Calculations on Fe5Al [C2/m] (spins ferromagnetic) with TASK yield a net magnetic moment of 2.13 μB/atom.

Calculations on Tl5GaI6 [C2/m] with r²SCAN+rVV10 yield an energy above hull of 50 meV/atom, a cohesive energy of 2.59 eV/atom, a density of 6.30 g/cm³ and a formation energy with spin-orbit coupling of -0.557 eV/atom.

With DFT-r2SCAN, we obtain for Sc4IrBi2 [I4/mcm] a mean Bader basin volume (Sc) of 12.8 Å³, a mean Bader basin volume (Ir) of 29.4 Å³ and a mean Bader basin volume (Bi) of 45.5 Å³.

With DD-RSH-CAM, we obtain for Rb2PtF4Cl2 [I4/mmm] a theoretical band gap of 6.02 eV.